an independent-particle absorption spectrum (r2SCAN+U, shifted to HSE06's gap) run on CuGd3O6 (No. 2), gap: HSE06, wavelength: 589, thickness: 30 finished: computed height of the onset of absorption above the band gap = 0.36 eV, refractive index at 589 nm = 2.48, birefringence at 589 nm = 0.655
r²SCAN run on CaB4 (No. 127) finished: interband ε2 (3 eV) = 5.2, interband ε2 (5 eV) = 7.9
r²SCAN run on Ag2Cu (No. 129) finished: absorption of a small sphere in water (400 to 700 nm) = 38 μm²/μm³, absorption of a small sphere in water (700 to 1350 nm) = 0.62 μm²/μm³
r²SCAN run on WO3 (Cmcm) finished: mean electron effective mass = 0.46 electron masses [measured: WO3 (P21/c): electron mass 0.9 m_e (298 K, approximate value)]
r2SCAN+U run on ZrCrSbO6 (No. 102) finished: sizes of spin moments (with spin-orbit coupling, Cr) = 2.45 μB
r2SCAN shifted to the HSE06 gap run on Pd2NaS3 (No. 164) finished: computed onset above band gap = 0.16 eV, onset of direct absorption at 10 per μm = 1.64 eV, direct absorption at 589 nm = 22 per μm, efficiency of an ideal solar cell 0.5 μm thick by direct absorption = 27.2 %
r²SCAN run on RhRuMgGe (No. 216) finished: elastic constant (C11) = 333 GPa, elastic constant (C12) = 121 GPa, elastic constant (C44) = 94.0 GPa
LAK run on SnCr3 (No. 223) finished: density of states within about 0.2 eV of the Fermi level = 0.944 states/eV per atom
r2SCAN+U run on Ru2Fe2Sr8O13 (No. 12) finished: highest phonon frequency = 812 cm-1, highest longitudinal phonon frequency at gamma = 811 cm-1, mean phonon frequency = 274 cm-1, Debye temperature of the mean phonon frequency = 525 K, widest phonon gap = 86 cm-1, zero point energy = 50.9 meV/atom
optB88-vdW run on YHfB4 (No. 47) finished: density of states within about 0.2 eV of the Fermi level = 0.205 states/eV per atom
r2SCAN+rVV10 run on VZr2Te4 (No. 12) finished: bulk modulus = 57 GPa
HSE run on HfWO4 (Cmmm) finished: sizes of the largest moments within atomic spheres (W) = 0.90 μB
r2SCAN+rVV10 run on P63/mmc MoTe2(0001) on R-3m Ba2NF(0001) finished: work of separation = 0.387 J/m², shortest distance across = 3.04 Å
r²SCAN run on MgCo2O4 (P4122) finished: free path beyond which half of the heat is carried at 300 K by the Boltzmann equation in r2SCAN = 150.3 nm, share of the heat-carrying phonons' scattering that is by four-phonon collisions at 300 K by the Boltzmann equation in r2SCAN = 3.7 %, ratio of the lattice thermal conductivity to the linear expansion at 300 K in r2SCAN = 5.17 MW/m
MACE-MPA-0 (machine-learned potential) run on GeCr2VSe6 (R3), Bi substituting for Ge, 1 in 4 finished: substitution energy = 0.1 eV
r2SCAN+rVV10 run on AlRbFr2Cl6 (No. 225) finished: energy above hull = 4 meV/atom, density = 4.09 g/cm³, formation energy with spin-orbit coupling = -2.178 eV/atom
r²SCAN run on Rh3PtLi3O8 (No. 166) finished: hole mass (in the ab plane) = 4.7 m_e, hole mass (along c) = 7.5 m_e
r²SCAN run on AgPtPdSb (No. 216) finished: mean Bader charge (Pd) = -0.19 e, mean Bader charge (Pt) = -0.62 e, mean Bader charge (Ag) = 0.17 e, mean Bader charge (Sb) = 0.63 e
r²SCAN run on TiPdGe contact to GaN(000-1) finished: interface energy = -0.05 J/m²
r²SCAN run on diamond (C), Al–Sn defect pair (Al(C)–Sn(C)) finished: transition level above valence band (+1/0) = 2.69 eV, transition level above valence band (0/-1) = 3.11 eV
DFT-LDA run on AlGa5InAs7 (No. 8), Se dopant on an As site (Se(As)) (site 7 of 7), 1 out of 21 (remark: doubtful: it includes the strain energy of another functional's geometry) finished: substitution energy = 0.4 eV
r²SCAN run on K2SnF6·H2O (No. 70) finished: nearest neighbours (O–H) = 0.96 Å, nearest neighbours (Sn–F) = 1.97 Å, nearest neighbours (K–F) = 2.61 Å
WC run on ZnPdLaSi2 (No. 119) finished: density of states within about 0.2 eV of the Fermi level = 0.247 states/eV per atom
r²SCAN run on Rh14CrHf (No. 123) finished: largest spin moment within a sphere = 2.85 μB